Computed values

Crystal & Symmetry & Functional & Result \\
\hline
FeTiF6 & P-1 & r2SCAN+U & volume of the unit cell 107.6 Å³; number of atoms in the cell 8; volume per atom 13.45 Å³ \\
L12 PdCu3 & Pm-3m & LDA & cell volume (4 atoms) 47.10 Å³ \\